Calculated properties

L12 CrPt<sub>3</sub> ((001) biaxial strain, ε = +1.5%) was studied in BEEF-vdW, where its density of states within about 0.2 eV of the Fermi level equals 1.396 states/eV per atom, its mean Fermi velocity equals 2.698 10⁵ m/s, its spin polarisation near the Fermi level equals 53.60 %, its largest spin moment on one atom equals 2.939 μB, its energy relative to the unstrained cell equals 4.995 meV/atom and its mean in-plane stress, positive in tension equals 3.331 GPa. In the lab, unstrained CrPt3 (Pm-3m) shows an ordered moment of 2.22 μB (for Cr, 300 K, ordered alloy). Ta3In3Al2 [P-62m] was studied in hybrid DFT (HSE06), where its density of states within about 0.2 eV of the Fermi level equals 0.348 states/eV per atom, its shear modulus (Hill average) equals 49.89 GPa, its Young's modulus (Hill average) equals 132.8 GPa, its elastic constant C11 equals 158.5 GPa, its elastic constant C12 equals 109.3 GPa and its elastic constant C13 equals 101.8 GPa. trigonal BaLaZn<sub>2</sub>Si<sub>2</sub> [P-3m1] was studied in DFT (PBEsol), where its density of states within about 0.2 eV of the Fermi level equals 0.629 states/eV per atom, its shear modulus (Hill average) equals 43.64 GPa, its Young's modulus (Hill average) equals 106.6 GPa, its elastic constant C11 equals 139.2 GPa, its elastic constant C12 equals 31.55 GPa and its elastic constant C13 equals 35.62 GPa. Within DFT (PBEsol), cubic Cs<sub>2</sub>NaSmCl<sub>6</sub> [Fm-3m] (at a pressure of 8 GPa) is found to have a density of states within about 0.2 eV of the Fermi level of 1.053 states/eV per atom, a spin polarisation near the Fermi level of 100 % and a largest spin moment on one atom of 5.016 μB. hexagonal Zr<sub>4</sub>HfSiN<sub>2</sub> [P-6m2] was studied in hybrid DFT (HSE06), where its density of states within about 0.2 eV of the Fermi level equals 0.487 states/eV per atom. Within DFT (r2SCAN), tetragonal LaCuIn<sub>3</sub> [I4mm] is found to have a density of states within about 0.2 eV of the Fermi level of 0.313 states/eV per atom, a Drude plasma energy (mean over directions) of 4.341 eV, a Drude plasma energy (in the basal plane) of 4.655 eV, a Drude plasma energy (along c) of 3.635 eV, a resistivity times mean free path, ρλ (mean over directions) of 20.20 10⁻¹⁶ Ω m² and a resistivity times mean free path, ρλ (in the basal plane) of 19.13 10⁻¹⁶ Ω m². Within hybrid DFT (HSE06), the (110) surface of Ag7Cu [P4/mmm] (6.1 Å film) (remark: doubtful) is found to have a density of states within about 0.2 eV of the Fermi level of 0.282 states/eV per atom. TiPd2 [Immm] was studied in TM, where its density of states within about 0.2 eV of the Fermi level equals 0.550 states/eV per atom and its mean Fermi velocity equals 3.842 10⁵ m/s. orthorhombic ZrTa<sub>3</sub>Ga<sub>2</sub> [Fmm2] was studied in DFT (r2SCAN), where its density of states within about 0.2 eV of the Fermi level equals 0.482 states/eV per atom, its Drude plasma energy (mean over directions) equals 3.591 eV and its resistivity times mean free path, ρλ (mean over directions) equals 16.31 10⁻¹⁶ Ω m². hexagonal AgCuS [P6<sub>3</sub>/mmc] (with the lattice vectors of NaCuS) was studied in DFT (LDA), where its density of states within about 0.2 eV of the Fermi level equals 0.071 states/eV per atom. Within DFT (PBEsol), the (100) facet of tetragonal SrRuRhSi<sub>2</sub> [I-4m2] (6.2 Å thick layer) is found to have a density of states within about 0.2 eV of the Fermi level of 0.647 states/eV per atom. cubic LaPd<sub>3</sub>B [Pm-3m] was studied in PBEsol+SOC, where its density of states within about 0.2 eV of the Fermi level equals 0.840 states/eV per atom. Within DFT (PBEsol), HfRu3Si4 [Pm] is found to have a density of states within about 0.2 eV of the Fermi level of 0.288 states/eV per atom. tetragonal SnGe<sub>3</sub> [P-4m2] ((001) biaxial strain, ε = +1%) was studied in TPSS, where its density of states within about 0.2 eV of the Fermi level equals 0.069 states/eV per atom, its energy relative to the unstrained cell equals 1.564 meV/atom and its mean in-plane stress, positive in tension equals 0.895 GPa. orthorhombic Hf<sub>2</sub>BiSb<sub>3</sub> [Fmm2] was studied in LAK, where its density of states within about 0.2 eV of the Fermi level equals 0.236 states/eV per atom. Within DFT (PBEsol), cubic MoMnIrGe [F-43m] (under uniaxial strain of +2% in the [001] direction) (remark: doubtful) is found to have a density of states within about 0.2 eV of the Fermi level of 0.343 states/eV per atom, a mean Fermi velocity of 3.330 10⁵ m/s, a spin polarisation near the Fermi level of 44.82 %, a largest spin moment on one atom of 2.645 μB, a magnetocrystalline anisotropy (positive for an easy axis) of 0.055 meV/atom and a magnetocrystalline anisotropy per volume (positive for an easy axis) of 0.642 MJ/m³. tetragonal CsRbIrCl<sub>4</sub>Br<sub>2</sub> [I-4m2] (+3.6% (001) biaxial strain, out-of-plane dimension fixed) was studied in DFT (PBEsol) (remark: doubtful: the average over energy may be far from the value at the Fermi level itself, and can even change the other way), where its density of states within about 0.2 eV of the Fermi level equals 0.817 states/eV per atom. Within rVV10, NaSbS3 [Cmc21] is found to have a density of states within about 0.2 eV of the Fermi level of 0.300 states/eV per atom. δ-Pd<sub>2</sub>Al<sub>3</sub> was studied in TPSS, where its density of states within about 0.2 eV of the Fermi level equals 0.237 states/eV per atom. The (001) surface of W4Mo3 [C2/m] (15.6 Å film) was studied in BEEF-vdW, where its density of states within about 0.2 eV of the Fermi level equals 0.740 states/eV per atom. tetragonal LaAuCuGa<sub>2</sub> [P4/nmm] (+1% (001) biaxial strain, out-of-plane dimension fixed) was studied in DFT (PBEsol), where its density of states within about 0.2 eV of the Fermi level equals 0.595 states/eV per atom and its mean in-plane stress, positive in tension equals 2.036 GPa. Within DFT (PBEsol), hcp Hf ((10-10) biaxial strain, ε = +0.5%) is found to have a density of states within about 0.2 eV of the Fermi level of 0.820 states/eV per atom, a mean Fermi velocity of 3.867 10⁵ m/s, a Drude plasma energy (mean over directions) of 4.188 eV, a resistivity times mean free path, ρλ (mean over directions) of 13.84 10⁻¹⁶ Ω m², an energy relative to the unstrained cell of 0.817 meV/atom and a mean in-plane stress, positive in tension of 1.131 GPa. Within hybrid DFT (HSE06), monoclinic La<sub>4</sub>BiAsSb<sub>2</sub> [P2/m] is found to have a density of states within about 0.2 eV of the Fermi level of 0.065 states/eV per atom. cubic WPt<sub>3</sub> [Pm-3m] (with the lattice vectors of WNi<sub>3</sub>) was studied in rev-vdW-DF2, where its density of states within about 0.2 eV of the Fermi level equals 1.094 states/eV per atom and its mean Fermi velocity equals 4.113 10⁵ m/s.